According to r2SCAN+rVV10 with HSE06 band edges, Te_Zn in ordered Cd0.5Zn0.5Te (space group P-4m2) (remark: further charges may be stable) has a 300 K emission peak width (FWHM) for capture of a VBM hole by the -2 charge state of 0.30 eV.

At the r2SCAN with HSE06 band edges level, Fe_Zn in Au2F8Zn (space group P2_1/c) shows a 300 K emission peak width (FWHM) for capture of a VBM hole by the 0 charge state of 0.39 eV.

At the r2SCAN with HSE06 band edges level, La_Ba in BaCu2GeS4 (space group P3_121) shows a 300 K emission peak width (FWHM) for capture of a VBM hole by the -1 charge state of 0.42 eV.

According to r2SCAN+rVV10 with HSE06 band edges, Cl vacancy in antifluorite K2PtCl6 (space group Fm-3m) has an emission linewidth at room temperature for electron capture by the +1 charge state of 0.49 eV.

At the r2SCAN with HSE06 band edges level, Mg vacancy in MgSO4 (space group Pnma) shows an emission linewidth at room temperature for electron capture by the -1 charge state of 1.00 eV.

At the r2SCAN with HSE06 band edges level, O vacancy in BiO2 (space group C2/c) (site 8f at 0.09 0.08 0.98) (remark: further charges may be stable) shows a 300 K emission peak width (FWHM) for capture of a VBM hole by the 0 charge state of 0.45 eV.

According to HSE06, Li_Sn in cassiterite (O2Sn) (remark: further charges may be stable) has a 300 K emission peak width (FWHM) for capture of a VBM hole by the -2 charge state of 0.54 eV.

At the r2SCAN+rVV10 with HSE06 band edges level, interstitial Mo in 3R-MoSe2 (space group R3m) shows a 300 K emission peak width (FWHM) for capture of a VBM hole by the 0 charge state of 0.20 eV.

At the r2SCAN with HSE06 band edges level, interstitial Ca in CaAl2O4 (space group P21/m) (remark: further charges may be stable) shows a 300 K emission peak width (FWHM) for capture of a VBM hole by the +1 charge state of 0.60 eV.

According to r2SCAN+rVV10 with HSE06 band edges, F_Se in Ga2Se2Te (space group I4_1md) has a 300 K emission peak width (FWHM) for capture of a VBM hole by the 0 charge state of 0.36 eV.

According to HSE06, Au on Hf's site in monoclinic HfO2 (space group P21/c) has a 300 K emission peak width (FWHM) for capture of a VBM hole by the -2 charge state of 0.73 eV.

At the r2SCAN with HSE06 band edges level, N on O's site in YOF (space group P21/c) shows an emission linewidth at room temperature for electron capture by the 0 charge state of 0.70 eV.

At the r2SCAN with HSE06 band edges level, N_O in AlO3Si (space group P-31m) (remark: further charges may be stable) shows an emission linewidth at room temperature for electron capture by the 0 charge state of 0.78 eV.

At the r2SCAN with HSE06 band edges level, Al_Ge in GeO6S2 (space group P2_1/c) (remark: further charges may be stable) shows an emission linewidth at room temperature for electron capture by the 0 charge state of 0.96 eV.

At the r2SCAN with HSE06 band edges level, H_i in kesterite BeCu2Se4Sn shows a 300 K emission peak width (FWHM) for capture of a VBM hole by the -1 charge state of 0.22 eV.

At the DD-RSH-CAM level, Li_Si in 4H-CSi (space group P6_3mc) (Wyckoff position 2a (0, 0, 0)) shows a 300 K emission peak width (FWHM) for capture of a VBM hole by the -2 charge state of 0.41 eV.

According to HSE06, I_Te in 2H-MoTe2 has a 300 K emission peak width (FWHM) for capture of a VBM hole by the 0 charge state of 0.23 eV.

According to r2SCAN+rVV10 with HSE06 band edges, Nb on Mo's site in HfMo2O8 (space group P-31c) has an emission linewidth at room temperature for electron capture by the 0 charge state of 0.75 eV.

According to r2SCAN with HSE06 band edges, Sr vacancy in Sr5Mo2N7 (space group P-1) (site 2i at 0.1 0.21 0.42) (remark: further charges may be stable) has an emission linewidth at room temperature for electron capture by the -1 charge state of 0.45 eV.

According to r2SCAN+rVV10 with HSE06 band edges, Cl_F in F7PSn (space group P1) (Wyckoff position 1a (0.54, 0.92, 0.87)) has an emission linewidth at room temperature for electron capture by the +1 charge state of 0.79 eV.

According to r2SCAN+rVV10 with HSE06 band edges, C_P in P8Sr5 (space group C2/m) (4i Wyckoff site with reduced coordinates (0.29, 0, 0.74)) has an emission linewidth at room temperature for electron capture by the 0 charge state of 0.40 eV.

According to r2SCAN with HSE06 band edges, V_F in F6Na2RbTm (space group R3) (Wyckoff position 9b at (0.01, 0.34, 0.13)) has a 300 K emission peak width (FWHM) for capture of a VBM hole by the 0 charge state of 0.72 eV.

At the r2SCAN with HSE06 band edges level, S_i in ordered ZnSe0.875S0.125 (space group F-43m) shows an emission linewidth at room temperature for electron capture by the +1 charge state of 0.30 eV.

At the HSE06 level, Nb_Ti in β-Ba2O4Ti shows a 300 K emission peak width (FWHM) for capture of a VBM hole by the 0 charge state of 0.77 eV.